{"compound": "Ga8CoSm2", "space_group": "P4/mmm, #123", "method": "r2SCAN meta-GGA", "theoretical tensile strength along c [GPa]": 9.08}